MgMn2GaGe2 (space group P4mm) by r2SCAN meta-GGA -> unit cell volume (Z = 1) 101.8 Å³